At the hybrid DFT (HSE06) level, the (001) surface of CdSnGe2O6 (C2/c) (7.9 Å film) shows a surface EA of 3.41 eV.

At the DFT (r2SCAN) level, a (101̄0)-oriented film of beryllium nitride Be₃N₂ (roughly 7 Å in thickness, outermost Be sites occupied by Mg) shows an EA of 2.08 eV.

According to DFT (LDA), a two-dimensional structure of hafnium tin sulfide HfSn₂S₆ has an EA of 6.14 eV.

According to hybrid DFT (HSE06), the (101) surface of SrMgSbF (P4/nmm) (ending in Sb over MgF, from the bulk band edges) has a surface EA of 3.44 eV.

According to r2SCAN+rVV10, the (112̄0) facet of rhombohedral Mg₂Cd₂S₃Te (R3m) (film thickness 4.2 Å) has a surface EA of 3.36 eV.

At the DFT (r2SCAN) level, the (112̄0) facet of trigonal calcium zinc fluoride CaZn₂F₆ (P3̄1m) (terminated by 2 F, with F beneath, from the bulk band edges) shows a surface EA of 3.20 eV.

At the r2SCAN+U level, the (11-1) surface of MnTaO4 (P2/c) (ending in O over O, O and MnTa, from the bulk band edges) shows a surface EA of 5.32 eV.

At the r2SCAN+rVV10 level, the (010) facet of monoclinic C₁₂H₈N₄S₄Zn (C2/c) (terminated by 2 S (out of C₂H₂S₂), with 2 C (out of C₂H₂), 2 N (out of ZnN₂), 2 S, Zn (out of ZnN₂), 2 H, 2 H (out of C₂H₂), 2 C, 2 C, 2 N, 2 C, C₂H₂ (out of C₂H₂S₂) and 2 H beneath, from the bulk band edges) shows a surface EA of 4.11 eV.

According to DFT (r2SCAN), the (101) facet of tetragonal RhSbO₄ (I4₁md) (O-terminated, with RhO₂ beneath, from the bulk band edges) has a surface EA of 6.16 eV.

According to hybrid DFT (HSE06), the (100) surface of BaSn(PO4)2 (C2/m) (ending in O over O, from the bulk band edges) has a surface EA of 4.01 eV.

At the hybrid DFT (HSE06) level, the (010) facet of monoclinic Ba₂Bi₂O₂S₃ (C2/m) (terminated by S (out of Ba₂Bi₂O₂S₃), with Ba₂Bi₂O₂S₂ (out of Ba₂Bi₂O₂S₃) and Ba₂Bi₂O₂S₃ beneath, from the bulk band edges) shows a surface EA of 2.91 eV.

At the rVV10 level, a sheet of TlCuS (P4/nmm) (1 layer) shows a surface EA of 2.79 eV.

According to hybrid DFT (HSE06), the (001) facet of triclinic barium aluminum sulfide Ba₂AlS₄ (P1̄) (Ba-terminated, with S beneath, from the bulk band edges) has a surface EA of 1.35 eV.

At the hybrid DFT (HSE06) level, the (100) facet of monoclinic lutetium zinc oxide Lu₂ZnO₄ (C2/m) (O-terminated, with O and Lu beneath, from the bulk band edges) shows a surface EA of 2.97 eV.

At the DFT (PBEsol) level, a neutral Sn-on-Se antisite (next to 2 Hf and 1 Sn) in a sheet of HfSn₂S₃Se₃ (27-atom supercell) (remark: doubtful) shows an EA of 5.28 eV.

At the DFT (r2SCAN) level, the (201̄) facet of monoclinic ZnSiAsP (Cc) (SiAs-terminated, with ZnP beneath, from the bulk band edges) shows a surface EA of 4.00 eV.

At the r2SCAN+U level, the (100) surface of TiTaO4 (I41md) (ending in O over TiTaO2, from the bulk band edges) shows a surface EA of 4.12 eV.

At the hybrid DFT (HSE06) level, the (011̄2) facet of YAB (YAl₃(BO₃)₄) (R32) (O-terminated, with AlBO (out of YAlB₂O₂), O and O beneath, from the bulk band edges) shows a surface EA of 1.21 eV.

According to r2SCAN+rVV10, the (001) facet of tetragonal thallium tin bromide TlSn₂Br₅ (I4/mcm) (terminated by half a layer of Tl, with 2 Br beneath, from the bulk band edges) has a surface EA of 3.41 eV.

At the r2SCAN+rVV10 level, the (111̄) facet of monoclinic barium aluminum selenide Ba₃Al₂Se₆ (C2/c) (Se-terminated, with Ba beneath, from the bulk band edges) shows a surface EA of 2.11 eV.

According to r2SCAN+rVV10, the (001) facet of tetragonal copper indium aluminum telluride Cu₂InAlTe₄ (I4̄2m) (terminated by half a layer of Cu, with 2 Te beneath, from the bulk band edges) has a surface EA of 3.99 eV.

According to DFT (r2SCAN), the (010) surface of Sr2SnO4 (Cmce) (ending in O over Sr, from the bulk band edges) has a surface EA of 0.87 eV.

According to hybrid DFT (HSE06), the (110) facet of cubic terbium copper antimonide Tb₃Cu₃Sb₄ (I4̄3d) (terminated by half a layer of TbCu, with Sb beneath, from the bulk band edges) (remark: 4f levels left out) has a surface EA of 3.34 eV.

At the r2SCAN+rVV10 level, the (101) facet of tetragonal Sr₈Bi₄OF₂ (I4/mmm) (terminated by half a layer of SrO, with Sr beneath, from the bulk band edges) shows a surface EA of 1.53 eV.